Simulation summary

Th₃SbN₃ (No. 12) by r2SCAN meta-GGA → total spin moment 0.00 μB/formula unit
AgP2 (P21/c) by r2SCAN+rVV10 → total spin moment 0.00 μB/formula unit
LaYNi₃ (No. 39) by r2SCAN meta-GGA → total spin moment 0.00 μB/formula unit
Ta₃Rh₅B₂ (No. 127) by DFT (PBE) → total spin moment 0.00 μB/formula unit
GdGePO (No. 166) by r2SCAN+rVV10 → total spin moment 0.00 μB/formula unit
CaScFe₄ (No. 216) by DFT (PBE) (remark: another spin order may be lower) → total spin moment 5.49 μB/formula unit
CaCu₃Ga₂ (No. 65) by r2SCAN meta-GGA → total spin moment 0.00 μB/formula unit
Zn₁₂W₁₁O₄₄(SO₄) (No. 5) by r2SCANh → total spin moment 0.00 μB/formula unit
Cs₂NaBi₃ (No. 194) by r2SCAN+rVV10 → total spin moment 0.00 μB/formula unit
La₂IrFeO₆ (No. 14) by r2SCAN meta-GGA (remark: other calculations of this phase find no net moment) → total spin moment 5.0 μB/formula unit
MnCdTe₂ (No. 115) by B1WC (remark: other calculations of this phase find no net moment) → total spin moment 5.0 μB/formula unit
Ca₁₂Mg₂Cu₅ (No. 44) by r2SCAN meta-GGA → total spin moment 0.00 μB/formula unit
FeAsS₄ (No. 12) by HSE06 hybrid DFT (remark: not the ground state) → total spin moment 1.00 μB/formula unit
NdZnAsO (No. 129) by r2SCAN+rVV10 (remark: 4f moments left out) → total spin moment 0.00 μB/formula unit
Hf2GeWN6 (R3) by r2SCAN meta-GGA → total spin moment 0.00 μB/formula unit
potassium tetrafluoroaluminate (No. 11) by r2SCAN meta-GGA → total spin moment 0.00 μB/formula unit
ZrNCl (R-3m) by r2SCAN+rVV10 → total spin moment 0.00 μB/formula unit
SrLuGaO₄ (No. 62) by r2SCAN meta-GGA → total spin moment 0.00 μB/formula unit
Sr₄N₂Se (No. 63) by r2SCAN meta-GGA → total spin moment 0.00 μB/formula unit
naldrettite (Pd₂Sb) by DFT-LDA → total spin moment 0.00 μB/formula unit
ZrTiIr (No. 107) by r2SCAN meta-GGA → total spin moment 0.00 μB/formula unit
mercury(II) molybdate (No. 2) by r2SCAN+U → total spin moment 0.00 μB/formula unit
BaBe₂Si₂O₇ (No. 31) by r2SCAN0 → total spin moment 0.00 μB/formula unit
NdAgSn (No. 186) by MS1 (remark: other calculations of this phase find no net moment) → total spin moment 3.32 μB/formula unit